Calculations on SrPd6Sn4 (P-6m2) with r2SCAN+rVV10 yield a net moment per formula unit of 0.00 μB.

Calculations on Li5Hg2Bi5 (I4mm) with r2SCAN+rVV10 yield a net moment per formula unit of 0.00 μB.

Calculations on MnBBiO (Pmc21) with TM yield a net moment per formula unit of 0.00 μB.

Calculations on BaAu4Cd2 (Pnnm) with r2SCAN yield a net moment per formula unit of 0.00 μB.

Calculations on ScMoN2 (F-43m) with r2SCAN yield a net moment per formula unit of 0.00 μB.

With r2SCAN, we obtain for NiFe(PO4)2 (R3) a net moment per formula unit of 6.0 μB.

Calculations on ScW2CoB3 (Cmcm) with r2SCAN (remark: the magnetic order is undecided) yield a net moment per formula unit of 0.00 μB.

With r2SCAN, we obtain for Cr2TeO6 (P4_2/mnm) a net moment per formula unit of 0.00 μB.

With r2SCAN, we obtain for Sc2CS (R-3m) a net moment per formula unit of 0.00 μB.

With HSE06, we obtain for In12PaSb3O28 (C2/m) a net moment per formula unit of 0.00 μB.

Calculations on Rb3MgNi2F9 (P-3m1) with r2SCAN+U yield a net moment per formula unit of 0.00 μB.

With r2SCAN, we obtain for Ta2Sn (I4/mmm) a net moment per formula unit of 0.00 μB.

With HSE06+D3, we obtain for K2MgH4 (I4/mmm) a net moment per formula unit of 0.00 μB.

With r2SCAN+U, we obtain for TlCrF3 (P4/mbm) a net moment per formula unit of 0.00 μB.

With r2SCAN+rVV10, we obtain for hexagonal α-aluminum sulfide a net moment per formula unit of 0.00 μB.

With r2SCAN, we obtain for CaMgMo2N4 (P21/m) a net moment per formula unit of 0.00 μB.

With r2SCAN, we obtain for Mn4PdPt3 (I4/mmm) a net moment per formula unit of 0.00 μB.

With optB86b-vdW, we obtain for thallium oxyfluoride (P6_3mc) a net moment per formula unit of 0.00 μB.

Calculations on rock salt indium arsenide (Fm-3m) with r2SCAN+rVV10 yield a net moment per formula unit of 0.00 μB.

Calculations on InMn2Rh3 (P4/mmm) with v2-sregTM (remark: another spin order may be lower) yield a net moment per formula unit of 8.53 μB.

With r2SCAN, we obtain for Nb6Si (Cmcm) a net moment per formula unit of 0.00 μB.

Calculations on GdBi15O16(SO3)8 (P1) with r2SCAN (remark: the magnetic order is undecided) yield a net moment per formula unit of 7.00 μB.

Calculations on MoFeB2 (Pmc21) with PBEsol (remark: another spin order may be lower) yield a net moment per formula unit of 1.47 μB.

Calculations on titanium pyrophosphate (P4bm) with r2SCAN+rVV10 yield a net moment per formula unit of 0.00 μB.